Within r2SCAN meta-GGA, Ca$_{3}$NiP$_{2}$ [No. 62] is found to have a states at the Fermi level per eV per atom of its element (Ca 3d) of 0.097, a states at the Fermi level per eV per atom of its element (Ni 3d) of 0.17 and a states at the Fermi level per eV per atom of its element (P 3p) of 0.060.

Within r2SCAN meta-GGA, La$_{2}$TcO$_{6}$ [No. 14] is found to have an energy above hull of 42 meV/atom, a cohesive energy of 6.25 eV/atom and a density of 5.89 g/cm³.

Within r²SCAN+rVV10, orthorhombic ScGe(010) on triclinic CaGe$_{2}$O$_{5}$(100) (remark: this method failed a lab check: work of separation) is found to have a work of separation of 2.09 J/m².

La$_{3}$CuGeSe$_{7}$ [No. 173] was studied in r²SCAN and r²SCAN+rVV10 (remark: signs depend on the cell's orientation), where its ions' part of the Pockels coefficient (r51) equals 0.01 pm/V, its ions' part of the Pockels coefficient (r13) equals -0.12 pm/V, its ions' part of the Pockels coefficient (r33) equals 0.70 pm/V and its ions' part of the Pockels coefficient (r41) equals -0.16 pm/V.

Within r2SCAN meta-GGA, Pu$_{2}$O$_{2}$S [No. 164] is found to have a distance to the next valence band of its spin of 0.11 eV.

Ni$_{2}$SiO$_{6}$ [No. 162] was studied in r2SCAN meta-GGA, where its electron mass in the lightest direction equals 0.53 mₑ, its electron mass in the heaviest direction equals 0.60 mₑ, its electrons' distance to the next band at their edge equals 0.70 eV, its electrons' least distance to the next band, among the states near their edge equals 0.56 eV, its distance from the electrons' edge to the other spin's equals 0.00 eV and its hole mass in the lightest direction equals 1.88 mₑ.

C$_{10}$H$_{6}$CuN$_{6}$O$_{8}$ [No. 2] was studied in r²SCAN+rVV10, where its mean Bader basin volume (Cu) equals 9.2 Å³, its mean Bader basin volume (C) equals 8.4 Å³, its mean Bader basin volume (O) equals 15.5 Å³, its mean Bader basin volume (N) equals 10.5 Å³ and its mean Bader basin volume (H) equals 5.4 Å³.

Within optB86b-vdW, MgTa$_{2}$Sn [No. 123] (on the lattice of MgZr2Sn) is found to have a density of states within about 0.2 eV of the Fermi level of 0.515 states/eV per atom and a mean Fermi velocity of 4.156 10⁵ m/s.

Within r2SCAN meta-GGA, YRh$_{6}$Ge$_{4}$ [No. 187] is found to have a shear modulus of 82.6 GPa, a Young's modulus of 218 GPa, a Poisson ratio of 0.32, a density of 9.80 g/cm³, a hydrostatic bulk modulus of 197 GPa and a universal anisotropy index of 0.14.

Within r²SCAN, with independent particles, MnFe$_{2}$Sn$_{3}$ [No. 65] is found to have a film's extinction coefficient k at 365 nm of 2.02 and a film's refractive index n at 365 nm of 2.42.

Within r2SCAN meta-GGA, BaPt2ZnSn [I-4m2] is found to have a quadrupole coupling size (Zn) of 6.15 MHz, a highest NQR line (Zn) of 1.85 MHz, a field gradient Vzz (Sn) of -8.08 ×10²¹ V/m² and a field gradient's asymmetry (Sn) of 0.00.

GaCl$_{2}$F [No. 2] was studied in r²SCAN+rVV10, where its computed least direct gap equals 3.86 eV.